Calculated properties

monoclinic Sc₄Te₄Se in C2/m | the bands' velocities (r²SCAN, with PBEsol's spin-orbit correction) | plasma frequency (r2SCAN, with any SOC correction) 2.75 eV
orthorhombic SrCa₂Ir in Cmcm | the bands' velocities (r²SCAN, with PBEsol's spin-orbit correction) | plasma frequency (r2SCAN, with any SOC correction) 2.72 eV